At the r2SCAN+rVV10 and r2SCAN level, PdHg2Tl2Cl8 in C2/m, No. 12 shows a conduction-band Fröhlich electron–phonon coupling constant of 8.19 and an average LO phonon energy of 14 meV.
At the DFT (r2SCAN) level, monoclinic ZnSiO3 pyroxene shows a conduction-band Fröhlich electron–phonon coupling constant of 2.04, an electron polaron binding energy E_p of 137 meV, a polaron effective mass m*_p (electron) of 0.63 m_e, a dimensionless Fröhlich hole–phonon coupling constant of 5.41, a hole polaron binding energy of 389 meV and an average LO phonon energy of 66 meV.
At the DFT (r2SCAN) level, CuPrO2 in R-3m, No. 166 shows a conduction-band Fröhlich electron–phonon coupling constant of 1.90, an electron polaron binding energy E_p of 89 meV, a polaron effective mass m*_p (electron) of 0.94 m_e, a dimensionless Fröhlich hole–phonon coupling constant of 3.26, a hole polaron binding energy of 154 meV and a polaron effective mass m_p* (holes) of 4.4 m_e.
According to r2SCAN+rVV10 and r2SCAN, PbFCl-type BaHBr has a conduction-band Fröhlich electron–phonon coupling constant of 2.29, an electron polaron binding energy E_p of 92 meV, a polaron effective mass m*_p (electron) of 0.81 m_e, a dimensionless Fröhlich hole–phonon coupling constant of 3.39, a hole polaron binding energy of 143 meV and an average LO phonon energy of 39 meV.